a learned potential, quasi-harmonic to first order, on a structure that the potential relaxed and DFT didn't gives Ru5Hf4Si (space group #166) a mean linear thermal expansion at 300 K by a learned potential of 6.5 10⁻⁶/K, a mean linear thermal expansion from 300 to 1000 K by a learned potential of 6.8 10⁻⁶/K, a mean Grüneisen parameter at 300 K by a learned potential of 1.72, a thermal pressure coefficient at 300 K by a learned potential of 4.21 MPa/K, a thermal expansion along a at 300 K by a learned potential of 6.8 10⁻⁶/K and a thermal expansion along b at 300 K by a learned potential of 6.8 10⁻⁶/K.